| Crystal | Symmetry | Method | Result |
|---|---|---|---|
| Tb2MgGe2 | P4/mbm | r²SCAN | intraband plasma frequency 2.63 eV; √⟨v_F²⟩ 4.83 ×10⁵ m/s; product of resistivity and mean free path 35.7 ×10⁻¹⁶ Ω m²; lowest free-carrier plasma energy 2.29 eV; maximum plasma frequency 3.20 eV; product of bulk resistivity and mean free path (ρ_0λ) along the optimal axis 23.9 ×10⁻¹⁶ Ω m² |
| W3Te2S4 | P1 | r2SCAN+rVV10 | average distance d_avg from Te to the 3 nearest atoms 2.729 angstrom |
| Ca3Cu2O5 | Immm | PBEsol+U | mean density of states in a window of roughly ±0.4 eV centred on E_F 0.192 states/eV per atom |
| cubic GaN (110)/SrMg2Sb2 (0001) interface | - | r2SCAN+rVV10 | work of interfacial separation 1.26 J m⁻²; shortest nearest-neighbor distance across the interface 2.01 angstrom; interfacial dipole 0.97 eV |